Computed values

r2SCAN+rVV10 gives hexagonal Ti(0001) with a cubic BN(110) overlayer (remark: an idealized interface; this method failed its lab check) a reciprocal of the frozen-ion interface capacitance per unit area of -1.6 m²/F and an interface contribution to EOT (frozen ions) of -0.6 Å. DFT-r2SCAN predicts that orthorhombic Fe2CoAl2B2 (space group Cmmm, no. 65) has a bulk modulus B0 of 196 GPa. r2SCAN+rVV10 predicts that triclinic La12Sn5S28 (space group P1, no. 1) has an electron occupation of the 5d subshell per lanthanum atom of 1.7, an electron occupation of the 4f subshell per lanthanum atom of 0.2, a centre of gravity of the occupied La 4f states with respect to the top of the valence band of -1.32 eV, an electron occupation of the 5s subshell per tin atom of 1.1, a centre of gravity of the occupied Sn 5s states with respect to the top of the valence band of -8.18 eV and an electron occupation of the 5p subshell per tin atom of 2.0. DFT-r2SCAN predicts that orthorhombic YNiPd (space group Imma, no. 74) has a plasma frequency of 3.26 eV, a r.m.s. Fermi speed of 3.89 ×10⁵ m/s, a resistivity–mean free path product (ρλ) of 19.3 ×10⁻¹⁶ Ω m², an ωp,min of 3.23 eV, a max. plasma freq. of 3.27 eV and a figure of merit ρλ along the optimal transport axis of 19.3 ×10⁻¹⁶ Ω m². PBEsol with spin–orbit coupling gives hexagonal close-packed Re a maximum phonon energy of 25 meV. DFT-r2SCAN predicts that monoclinic CaPd2Bi2 (space group P21/m, no. 11) has a reflectance dip wavelength of 440 nm and a R at the reflectance dip of 40 %. DFT-r2SCAN gives Cu8AuAl2 (space group C2/m) a DOS at the Fermi level (SOC included) of 0.29 per eV per atom. r2SCAN with spin–orbit coupling gives electron carriers in monoclinic Sr2SiSe2S2 (space group P21/m, no. 11) an absolute Seebeck coefficient S(T = 300 K) at doping level N = 1e+18 cm⁻³ of -511 uV/K, an absolute Seebeck coefficient S(T = 300 K) at doping level N = 1e+19 cm⁻³ of -314 uV/K, an absolute Seebeck coefficient S(T = 300 K) at doping level N = 1e+20 cm⁻³ of -132 uV/K and an absolute Seebeck coefficient S(T = 300 K) at doping level N = 1e+21 cm⁻³ of -52 uV/K. MACE-MPA-0 (machine-learned potential) gives tetragonal Rb3OsO4 (space group I4/mmm, no. 139) a C44 of 10.79 GPa, a νH of 0.325, a longitudinal wave velocity of the polycrystalline aggregate of 3.177 km/s, a polycrystalline shear wave velocity of 1.618 km/s and a Debye temperature from elastic constants of 197.1 K. r2SCAN+U+rVV10 predicts that Tl3Fe2I8 (space group P1) has a volume of 40.0 Å³ per atom. HSE06+D3 predicts that orthorhombic HfCl2 (space group Fmm2, no. 42) has a volume of 21.0 Å³ per atom. DFT-r2SCAN gives the point defect Pb_{Al} in full-Heusler ScAu2Al (1 out of 8) an a-axis lattice constant of 6.592 Å, an average distance from the dopant site to its 8 nearest neighbors of 3.032 Å and a ΔV/V (per-atom volumes) of 2.024 %.